Within DFT (r2SCAN), Tl(CN)2 [I41/a] is found to have a unit cell volume (40 atoms) of 847.6 Å³ and a volume per atom of 21.19 Å³.
ordered Hf$_{0.25}$Zr$_{0.75}$Se$_2$ [P$\bar{3}$m1, #164] was studied in PBE+D3(BJ), where its unit cell volume equals 292.0 Å³ and its number of atoms in the cell equals 12.
Within PBE+U, RuGdSi$_3$ [Pm$\bar{3}$m, #221] is found to have a unit cell volume of 248.0 Å³ and a number of atoms in the cell of 15.
In$_3$SbTe$_2$ [Immm, #71] was studied in DFT (r2SCAN), where its unit cell volume equals 352.5 Å³ and its number of atoms in the cell equals 12.
Within DFT (r2SCAN), SrAu$_5$Si$_2$Bi [P4/mmm, #123] is found to have a unit cell volume of 214.6 Å³ and a number of formula units Z of 1.
RuZr$_4$Hf [C2/m, #12] was studied in DFT (r2SCAN), where its unit cell volume (12 atoms) equals 250.6 Å³.
CoRbC$_4$O$_4$ [C2/c, #15] was studied in DFT (r2SCAN), where its unit cell volume (Z = 8) equals 1524 Å³.
K4MgCdSn2 [P-6m2] was studied in DFT (r2SCAN), where its unit cell volume equals 289.5 Å³, its number of formula units Z equals 1 and its volume per atom equals 36.19 Å³.
Within optB88-vdW, IrMo [P4/mmm, #123] is found to have a unit cell volume of 30.23 Å³, a number of formula units Z of 1 and a volume per atom of 15.11 Å³.
Tl2S [P-3m1] was studied in HSE06+D3, where its unit cell volume equals 86.88 Å³ and its number of atoms in the cell equals 3.
Within MACE-MPA-0 (machine-learned potential), TiO2 [P3221] is found to have a unit cell volume (Z = 3) of 177.5 Å³.
Within hybrid DFT (HSE06), AgAl2B6 [P6/mmm] is found to have a unit cell volume (9 atoms) of 82.31 Å³.
Within DFT (r2SCAN), RuV$_3$Zr$_2$ [P6$_3$/mmc, #194] is found to have a unit cell volume of 197.6 Å³ and a number of formula units Z of 2.
α-Ca was studied in PET-OMat-S (machine-learned potential), where its unit cell volume equals 168.2 Å³ and its number of atoms in the cell equals 4.
InGaO3 [R-3c] was studied in DFT (r2SCAN), where its unit cell volume (hexagonal axes) equals 321.7 Å³ and its number of atoms in the cell equals 30.
Within PET-MAD-S 1.6 (machine-learned potential), SrCaRu4Ga10 [C2/m] is found to have a unit cell volume of 588.8 Å³ and a number of atoms in the cell of 32.